Compound  Symmetry  System  Functional  Remark  Result
Zr3Mn4Si4  Immm  -  DFT-r2SCAN  -  E_hull 33 meV atom⁻¹; cohesive energy Ec 5.09 eV/atom; total DOS at the Fermi energy 0.40 per eV per atom; unrenormalised electronic heat capacity coefficient 10.3 mJ/(mol K²); density 5.87 g/cm³
IrGaAl4  I41/amd  -  DFT-r2SCAN  -  E_hull 14 meV atom⁻¹; cohesive energy Ec 4.54 eV/atom; total DOS at the Fermi energy 0.31 per eV per atom; unrenormalised electronic heat capacity coefficient 4.38 mJ/(mol K²); density 5.86 g/cm³; DFT+SOC formation energy -0.483 eV/atom
GaCoFeV  #216  -  PBEsol+DMFT  -  Sommerfeld coefficient 27.884 mJ/(mol K²)
Al2BaTe2Se2  #66  -  r²SCAN+rVV10  -  S_vib at 50 K 48.3 J/(mol K); S_vib at 100 K 114.1 J/(mol K); S_vib at 200 K 207.2 J/(mol K); S_vib at 298 K 270.2 J/(mol K); S_vib at 600 K 387.1 J/(mol K); S_vib at 1000 K 475.3 J/(mol K)
BaSc2P4O14  #2  -  DFT-r2SCAN  -  Cv(50 K) 57 J/(mol K); Cv(100 K) 141 J/(mol K); Cv(200 K) 262 J/(mol K); Cv(298 K) 338 J/(mol K); Cv(600 K) 449 J/(mol K); Cv(1000 K) 494 J/(mol K)
AlGa9Zn2  #123  -  DFT-r2SCAN  -  E_hull 151 meV atom⁻¹; cohesive energy Ec 2.52 eV/atom; total DOS at the Fermi energy 0.38 per eV per atom; unrenormalised electronic heat capacity coefficient 10.9 mJ/(mol K²); density 6.22 g/cm³
Pt2Rh  #139  -  DFT-r2SCAN  -  E_hull 0.0 meV atom⁻¹; cohesive energy Ec 5.63 eV/atom; total DOS at the Fermi energy 1.03 per eV per atom; unrenormalised electronic heat capacity coefficient 7.32 mJ/(mol K²); density 18.28 g/cm³; DFT+SOC formation energy -0.027 eV/atom
CoAuP  #129  -  PBEsol+DMFT  -  Sommerfeld coefficient 4.734 mJ/(mol K²)
Ir2In5  C2/c  -  DFT-r2SCAN  -  E_hull 11 meV atom⁻¹; cohesive energy Ec 4.01 eV/atom; total DOS at the Fermi energy 0.29 per eV per atom; unrenormalised electronic heat capacity coefficient 4.76 mJ/(mol K²); density 11.01 g/cm³; DFT+SOC formation energy -0.251 eV/atom
Mn2CeTl3Se6  #12  -  r²SCAN+rVV10  -  E_hull 29 meV atom⁻¹; cohesive energy Ec 3.82 eV/atom; total DOS at the Fermi energy 0.45 per eV per atom; unrenormalised electronic heat capacity coefficient 12.7 mJ/(mol K²); density 7.19 g/cm³; DFT+SOC formation energy -0.915 eV/atom
InNi7As2  #139  -  DFT-r2SCAN  -  E_hull 23 meV atom⁻¹; cohesive energy Ec 4.24 eV/atom; total DOS at the Fermi energy 0.53 per eV per atom; unrenormalised electronic heat capacity coefficient 12.4 mJ/(mol K²); density 8.66 g/cm³
Sn4Zr3Sc2  #14  -  DFT-r2SCAN  -  E_hull 36 meV atom⁻¹; cohesive energy Ec 4.89 eV/atom; total DOS at the Fermi energy 0.63 per eV per atom; unrenormalised electronic heat capacity coefficient 13.32 mJ/(mol K²); density 6.60 g/cm³; DFT+SOC formation energy -0.649 eV/atom
GaPtO4  #109  -  DFT-r2SCAN  -  E_hull 34 meV atom⁻¹; cohesive energy Ec 4.46 eV/atom; total DOS at the Fermi energy 0.14 per eV per atom; unrenormalised electronic heat capacity coefficient 2.04 mJ/(mol K²); density 8.74 g/cm³; DFT+SOC formation energy -1.170 eV/atom
AlCoRuTa  #47  -  PBEsol+DMFT  -  Sommerfeld coefficient 14.076 mJ/(mol K²)
SnSi2S6  #15  -  DFT-r2SCAN  -  S_vib at 50 K 29.7 J/(mol K); S_vib at 100 K 82.8 J/(mol K); S_vib at 200 K 174.6 J/(mol K); S_vib at 298 K 244.8 J/(mol K); S_vib at 600 K 387.9 J/(mol K); S_vib at 1000 K 499.5 J/(mol K)
Ge2WO5  #9  -  PET-MAD, harmonic, on a structure that the potential relaxed and DFT didn't  -  edge ratio ν_high/ν_low of the lowest-lying vibrational band gap predicted by an ML potential (1 for a gapless spectrum) 1.04; MLIP zero-point energy E_ZPE 62.9 meV atom⁻¹; vibrational entropy at 298 K from a machine-learning potential 176.0 J/(mol K)
LaNiSiN  P4/nmm  -  PBEsol+DMFT  -  Sommerfeld coefficient 4.432 mJ/(mol K²)
amorphous Hf–Ge–O (24.7 at.% Hf, 8.7 at.% Ge and 66.7 at.% O)  -  -  r²SCAN+rVV10  a learned potential made the glass  vibrational entropy at room temperature 2.37 k_B per atom; zero-point vibrational energy (ZPVE) 70.7 meV atom⁻¹
Sn3Ag4MgSr2  #115  -  DFT-r2SCAN  -  E_hull 42 meV atom⁻¹; cohesive energy Ec 3.03 eV/atom; total DOS at the Fermi energy 0.44 per eV per atom; unrenormalised electronic heat capacity coefficient 10.3 mJ/(mol K²); density 6.52 g/cm³; DFT+SOC formation energy -0.371 eV/atom
Hf2ZnO5  #62  -  PET-MAD, harmonic, at constant volume, on a structure that the potential relaxed and DFT didn't  -  harmonic phonon heat capacity at 298 K calculated with a machine-learned potential 152.8 J/(mol K)
PbOsO4  Cmcm  -  DFT-r2SCAN  -  E_hull 0.0 meV atom⁻¹; cohesive energy Ec 4.91 eV/atom; total DOS at the Fermi energy 0.42 per eV per atom; unrenormalised electronic heat capacity coefficient 6.00 mJ/(mol K²); density 9.47 g/cm³; DFT+SOC formation energy -1.154 eV/atom
Fe4Ti3As4  #6  -  DFT-r2SCAN  -  E_hull 38 meV atom⁻¹; cohesive energy Ec 4.58 eV/atom; total DOS at the Fermi energy 0.40 per eV per atom; unrenormalised electronic heat capacity coefficient 10.4 mJ/(mol K²); density 6.63 g/cm³
Sr6CoC2N7  #18  -  DFT-r2SCAN  -  Cv(50 K) 82 J/(mol K); Cv(100 K) 187 J/(mol K); Cv(200 K) 277 J/(mol K); Cv(298 K) 317 J/(mol K); Cv(600 K) 362 J/(mol K); Cv(1000 K) 381 J/(mol K)
NbZrSi  #46  using the ZrWSi cell parameters  PBEsol+DMFT  -  Sommerfeld coefficient 4.440 mJ/(mol K²)